Task: estimate the r2SCAN with HSE06 band edges result for a Co-for-Al substitution (Co_{Al}) in titanite-type CaAlSiO4F (in the growth environment that most promotes this defect) (remark: further charges may be stable).
Answer: formation energy in the +1 charge state with the Fermi level at the valence band maximum 0.17 eV, formation energy in the 0 charge state with the Fermi level at the valence band maximum 1.27 eV, formation energy in the -1 charge state with the Fermi level at the valence band maximum 4.26 eV and formation energy in the -2 charge state with the Fermi level at the valence band maximum 10.61 eV

Q: What does r2SCAN with HSE06 band edges give for an O-site vacancy (V_{O}) in In(SeO3)(OH) in P-1 (most favourable growth environment for this defect, position 2i, (x, y, z) = (0.14, 0.16, 0.71)) (remark: further charges may be stable)?
A: The formation energy in the +2 charge state with the Fermi level at the valence band maximum is -2.17 eV, the formation energy in the +1 charge state with the Fermi level at the valence band maximum is -0.94 eV and the formation energy in the 0 charge state with the Fermi level at the valence band maximum is 1.48 eV.

Task: estimate the r2SCAN+rVV10 with HSE06 band edges result for Er on Ca's site in SrCaMgSbAs in Cmc21 (in the growth that favours it most).
Answer: formation energy in the +1 charge state with the Fermi level at the valence band maximum -0.28 eV and formation energy in the 0 charge state with the Fermi level at the valence band maximum 1.26 eV

Task: estimate the r2SCAN with HSE06 band edges result for Cr on Mg's site in post-perovskite MgGeO3 in Cmcm (in the growth that favours it most) (remark: further charges may be stable).
Answer: formation energy in the +4 charge state with the Fermi level at the valence band maximum -3.87 eV, formation energy in the +3 charge state with the Fermi level at the valence band maximum -3.92 eV, formation energy in the +2 charge state with the Fermi level at the valence band maximum -3.44 eV, formation energy in the +1 charge state with the Fermi level at the valence band maximum -2.46 eV and formation energy in the 0 charge state with the Fermi level at the valence band maximum 1.49 eV

Task: estimate the r2SCAN+rVV10 with HSE06 band edges result for Tb incorporated on the Pt sublattice in PtOF2 in Pca21, #29 (in equilibrium with the host's decomposition products) (remark: further charges may be stable).
Answer: formation energy in the -1 charge state with the Fermi level at the valence band maximum 4.66 eV

Task: estimate the r2SCAN with HSE06 band edges result for a P-for-Se substitution (P_{Se}) in OsSbSe in P2_1/c (in the growth environment that most promotes this defect) (remark: further charges may be stable).
Answer: formation energy in the -1 charge state with the Fermi level at the valence band maximum 1.02 eV

Task: estimate the r2SCAN with HSE06 band edges result for P on Cd's site in chalcopyrite CdGeP2 in I-42d (in the growth that favours it most).
Answer: formation energy in the +3 charge state with the Fermi level at the valence band maximum 1.04 eV, formation energy in the +2 charge state with the Fermi level at the valence band maximum 0.95 eV, formation energy in the +1 charge state with the Fermi level at the valence band maximum 1.12 eV, formation energy in the 0 charge state with the Fermi level at the valence band maximum 1.98 eV, formation energy in the -1 charge state with the Fermi level at the valence band maximum 3.11 eV and formation energy in the -2 charge state with the Fermi level at the valence band maximum 5.18 eV

Q: What does r2SCAN with HSE06 band edges give for the Ag self-interstitial (Ag_{i}) in AgScSe2 in P-3m1 (in the growth environment that most promotes this defect)?
A: The formation energy in the +1 charge state with the Fermi level at the valence band maximum is 0.30 eV and the formation energy in the 0 charge state with the Fermi level at the valence band maximum is 1.81 eV.

Q: What does r2SCAN with HSE06 band edges give for a N-site vacancy (V_{N}) in 4H-aluminium nitride in P6_3mc (Wyckoff position 2a at (0, 0, 0.31), chemical potentials most favourable to the defect)?
A: The formation energy in the +3 charge state with the Fermi level at the valence band maximum is -2.94 eV, the formation energy in the +2 charge state with the Fermi level at the valence band maximum is -2.17 eV, the formation energy in the +1 charge state with the Fermi level at the valence band maximum is -1.08 eV, the formation energy in the 0 charge state with the Fermi level at the valence band maximum is 3.06 eV, the formation energy in the -1 charge state with the Fermi level at the valence band maximum is 7.87 eV and the formation energy in the -2 charge state with the Fermi level at the valence band maximum is 13.36 eV.

Q: What does r2SCAN with HSE06 band edges give for a Ba-for-Rb substitution (Ba_{Rb}) in RbCu2VS4 in Ama2 (in the growth environment that most promotes this defect) (remark: further charges may be stable)?
A: The formation energy in the +1 charge state with the Fermi level at the valence band maximum is -1.01 eV and the formation energy in the 0 charge state with the Fermi level at the valence band maximum is 0.50 eV.

Task: estimate the r2SCAN with HSE06 band edges result for a Hf-for-Er substitution (Hf_{Er}) in ErPO4 (erbium orthophosphate) in I4_1/amd (in the growth environment that most promotes this defect).
Answer: formation energy in the +1 charge state with the Fermi level at the valence band maximum -3.81 eV, formation energy in the 0 charge state with the Fermi level at the valence band maximum 2.22 eV, formation energy in the -2 charge state with the Fermi level at the valence band maximum 16.18 eV and formation energy in the -3 charge state with the Fermi level at the valence band maximum 23.27 eV

Task: estimate the r2SCAN+rVV10 with HSE06 band edges result for an As-for-Ge substitution (As_{Ge}) in Sc2GeTe4 in C2/m (in the growth environment that most promotes this defect) (remark: further charges may be stable).
Answer: formation energy in the +1 charge state with the Fermi level at the valence band maximum 0.22 eV, formation energy in the 0 charge state with the Fermi level at the valence band maximum 0.88 eV and formation energy in the -1 charge state with the Fermi level at the valence band maximum 1.37 eV

Q: What does r2SCAN with HSE06 band edges give for a Mg-for-Y substitution (Mg_{Y}) in YF3 (yttrium trifluoride) in P6_3/m (in the growth environment that most promotes this defect)?
A: The formation energy in the +2 charge state with the Fermi level at the valence band maximum is 1.13 eV, the formation energy in the 0 charge state with the Fermi level at the valence band maximum is 1.68 eV and the formation energy in the -1 charge state with the Fermi level at the valence band maximum is 4.59 eV.

Task: estimate the r2SCAN+rVV10 with HSE06 band edges result for H at an interstitial site (H_{i}) in ordered MgTe0.75S0.25 in Pmn2_1 (in the growth environment that most promotes this defect).
Answer: formation energy in the +1 charge state with the Fermi level at the valence band maximum 0.61 eV and formation energy in the -1 charge state with the Fermi level at the valence band maximum 3.47 eV

Task: estimate the r2SCAN with HSE06 band edges result for F on O's site in La2SiO4Se in Pbcm (site 8e at 0.23 0.58 0.03, in the growth that favours it most).
Answer: formation energy in the +1 charge state with the Fermi level at the valence band maximum -0.28 eV and formation energy in the -1 charge state with the Fermi level at the valence band maximum 4.67 eV

Q: What does r2SCAN+rVV10 with HSE06 band edges give for a Ni-site vacancy (V_{Ni}) in CdI2-type nickel(IV) oxide (in equilibrium with the competing phases the host would decompose into) (remark: further charges may be stable)?
A: The formation energy in the +1 charge state with the Fermi level at the valence band maximum is 3.28 eV, the formation energy in the 0 charge state with the Fermi level at the valence band maximum is 4.65 eV, the formation energy in the -1 charge state with the Fermi level at the valence band maximum is 6.37 eV and the formation energy in the -2 charge state with the Fermi level at the valence band maximum is 8.55 eV.

Task: estimate the r2SCAN with HSE06 band edges result for H at an interstitial site (H_{i}) in PbUO2(SeO3)2 in Pmc2_1 (in the growth environment that most promotes this defect).
Answer: formation energy in the +1 charge state with the Fermi level at the valence band maximum -1.10 eV, formation energy in the 0 charge state with the Fermi level at the valence band maximum 0.79 eV and formation energy in the -1 charge state with the Fermi level at the valence band maximum 4.58 eV

Task: estimate the r2SCAN with HSE06 band edges result for an O-site vacancy (V_{O}) in BaZn3Sn4O12 in Im-3 (in the growth environment that most promotes this defect) (remark: further charges may be stable).
Answer: formation energy in the +2 charge state with the Fermi level at the valence band maximum -3.68 eV, formation energy in the +1 charge state with the Fermi level at the valence band maximum -1.03 eV and formation energy in the 0 charge state with the Fermi level at the valence band maximum 1.60 eV

Task: estimate the r2SCAN with HSE06 band edges result for H at an interstitial site (H_{i}) in Na2Ba2UO2S4 in P-1 (in the growth environment that most promotes this defect).
Answer: formation energy in the +1 charge state with the Fermi level at the valence band maximum -0.55 eV and formation energy in the 0 charge state with the Fermi level at the valence band maximum 0.80 eV

Task: estimate the r2SCAN+rVV10 with HSE06 band edges result for H at an interstitial site (H_{i}) in Ga2Te5 (digallium pentatelluride) in I4/m (in the growth environment that most promotes this defect) (remark: further charges may be stable).
Answer: formation energy in the +1 charge state with the Fermi level at the valence band maximum 0.72 eV and formation energy in the 0 charge state with the Fermi level at the valence band maximum 2.23 eV

Q: What does r2SCAN+rVV10 with HSE06 band edges give for a Te-site vacancy (V_{Te}) in Ag2Al2Te3S in C2 (Wyckoff position 2a at (0, 0.7, 0), chemical potentials most favourable to the defect)?
A: The formation energy in the +2 charge state with the Fermi level at the valence band maximum is 1.40 eV, the formation energy in the +1 charge state with the Fermi level at the valence band maximum is 2.46 eV, the formation energy in the 0 charge state with the Fermi level at the valence band maximum is 2.21 eV, the formation energy in the -1 charge state with the Fermi level at the valence band maximum is 3.59 eV and the formation energy in the -2 charge state with the Fermi level at the valence band maximum is 5.26 eV.

Q: What does r2SCAN with HSE06 band edges give for antisite Zn on the S sublattice (Zn_{S}) in MgZn2S3 in Imm2 (4d site at (0, 0.17, 0.26), at the chemical potential limit giving the lowest defect formation energy) (remark: further charges may be stable)?
A: The formation energy in the +2 charge state with the Fermi level at the valence band maximum is -0.75 eV, the formation energy in the +1 charge state with the Fermi level at the valence band maximum is 1.06 eV, the formation energy in the 0 charge state with the Fermi level at the valence band maximum is 3.17 eV, the formation energy in the -1 charge state with the Fermi level at the valence band maximum is 6.37 eV and the formation energy in the -2 charge state with the Fermi level at the valence band maximum is 10.08 eV.

Task: estimate the r2SCAN with HSE06 band edges result for a S-site vacancy (V_{S}) in NaLuS2 (sodium lutetium sulfide) in R-3m (in the growth environment that most promotes this defect) (remark: further charges may be stable).
Answer: formation energy in the +2 charge state with the Fermi level at the valence band maximum -3.55 eV, formation energy in the +1 charge state with the Fermi level at the valence band maximum -1.74 eV and formation energy in the 0 charge state with the Fermi level at the valence band maximum 0.87 eV

Q: What does r2SCAN with HSE06 band edges give for Eu on Bi's site in BiCuW2O8 in P-1 (in the growth that favours it most) (remark: further charges may be stable; Its formation energy is below zero at every Fermi level, so either the crystal takes up this defect in bulk, or a competing phase that would limit it isn't listed)?
A: The formation energy in the 0 charge state with the Fermi level at the valence band maximum is -0.34 eV and the formation energy in the -1 charge state with the Fermi level at the valence band maximum is 0.87 eV.